First-principles data

amorphous Ta51Zr26Ti23 oxide | r2SCAN with HSE06's shift (remark: a learned potential made the glass) | computed Tauc band gap: 4.629 eV | n(633 nm): 2.129